Simulation summary

compound; space group; theory; result
Sc2ZrS4; Cmmm, #65; HSE12s; cell volume V (Z = 2) 273.7 Å³
YCo4Sn2Ge4; I-42m, #121; PBEsol; "cell volume V 352.0 Å³; number of formula units Z 2"
ordered Zr0.5Hf0.5O2; P-4m2, #115; PBEsol; cell volume V (6 atoms) 65.66 Å³
Sc5Tl6; Immm, #71; r2SCAN; cell volume V (22 atoms) 535.7 Å³